Simulation summary

crystal  symmetry  method  unit cell volume [Å³]  number of formula units Z
cubic barium lanthanum bismuth oxide (Ba$_2$LaBiO$_6$)  Fm$\bar{3}$m, #225  PBEsol  680.9  4